DFT results

- CrMoO4 (C2/c, No. 15): r2SCAN+U Weiss temperature 35 K
- Li6CuCl8 (I4/mmm, No. 139): HSE06 maximum absolute local magnetic moment on Cu (atomic-sphere integration) 0.70 μB
- Sc2NiRh3 (R-3m, No. 166): r2SCAN bare plasma frequency ωpl 3.57 eV, rms electron group velocity at EF 3.31 ×10⁵ m/s, ρ0 × λ 13.8 ×10⁻¹⁶ Ω m², ħω_p,min 3.54 eV, maximum plasma frequency 3.59 eV, ρλ product along the best axis 13.8 ×10⁻¹⁶ Ω m²
- Ba2NBr (R-3m, No. 166): r2SCAN+rVV10 barium electric field gradient (Vzz) -0.199 ×10²¹ V/m², EFG asymmetry (Ba) 0.00, magnitude of e²qQ/h at the Ba site 1.13 MHz, Ba NQR frequency ν_NQR (highest line) 0.567 MHz, nitrogen electric field gradient (Vzz) 0.89 ×10²¹ V/m², EFG asymmetry (N) 0.00
- MgZnTe2 (P-4m2, No. 115), N substitutional on Te, in the growth regime where the defect forms most readily: r2SCAN+rVV10 with HSE06 band edges (remark: further charges may be stable) defect formation energy of the 0 charge state for EF at the valence band edge 2.60 eV, defect formation energy of the -1 charge state for EF at the valence band edge 2.84 eV
- TiVMnN (I4mm, No. 107): r2SCAN mean Bader basin volume V_Bader of Ti 9.3 Å^3, mean Bader basin volume V_Bader of V 11.7 Å^3, mean Bader basin volume V_Bader of Mn 14.5 Å^3, mean Bader basin volume V_Bader of N 10.9 Å^3
- BiCdO2F (P2_1/m, No. 11): r2SCAN+rVV10 shifted to the HSE06 gap long-wavelength refractive index 2.04, ion-clamped dielectric constant 4.14, index of refraction at 589 nm 2.10, zero-frequency electronic birefringence Δn(0) 0.092, birefringence (λ = 589 nm) 0.106, Abbe number 23
- CaMnAsH (P4/nmm, No. 129): SCAN+rVV10 magnetic moment per atom 0.58 μ_B/atom
- CaNiVO(PO4)2 (Pnma, No. 62), (100) surface plane, terminated by a half-occupied layer of O, with P, Ca, O, O, a half-occupied layer of O and V beneath, from the bulk band edges: r2SCAN+U surface ionization energy 7.46 eV
- Na8As2Po (Immm, No. 71): r2SCAN shifted to the HSE06 gap + spin-orbit coupling long-wavelength refractive index 2.71, ion-clamped dielectric constant 7.33, index of refraction at 589 nm 3.06, zero-frequency electronic birefringence Δn(0) 0.102, birefringence (λ = 589 nm) 0.128, energy at which direct absorption first reaches 1 per micrometre 0.85 eV
- Pb3MgBr8 (R-3m, No. 166): r2SCAN+rVV10 ionization potential (IP) of the isolated layer 7.14 eV, electron affinity of an isolated layer 3.80 eV, layer thickness z_max − z_min from atomic coordinates 3.51 angstrom, single-layer strain on separation from the parent crystal -0.5 %, repeat distance per layer in the bulk 6.32 angstrom, closest atomic contact between neighboring layers 3.77 angstrom
- Pt2InS3 (P-3m1, No. 164): r2SCAN centroid of the occupied S 3p PDOS (EF = 0) -4.94 eV
- 4H-SiC, defect pair of a P substitutional on Si and H at an interstitial site: HSE06 (0/+2) charge transition level above the VBM 1.35 eV, (0/+2) charge transition level below the CBM 1.79 eV
- Ca4BiSbO (I4mm, No. 107), absolute temperature 300 K: r2SCAN+rVV10 κ_lat (a axis) 2.5 W/mK, κL along b 2.5 W/mK, c-axis lattice thermal conductivity 1.5 W/mK
- wurtsalt ZnZrN2 (P3m1, No. 156): HSE06 computed band-gap energy 3.17 eV
- Mg2Co5B4 (Fmmm): r2SCAN dNN(Co–B) 1.93 angstrom, dNN(Mg–B) 2.68 angstrom